According to r²SCAN, Fe6Ga in R-3m (remark: metallic, and in good metals electrons carry most of the heat) has an electronic thermal conductivity at 300 K from the Wiedemann–Franz law (PBEsol) of 26 W/(m K), a K/G of 2.40, a longitudinal wave speed c$_{L}$ of 5.75 km/s, a transverse speed of sound of 2.98 km/s, an average sound velocity of 3.33 km/s, a Θ$_{D}$ of 434 K and a glass limit of κ$_{lat}$ of 1.2 W/(m K).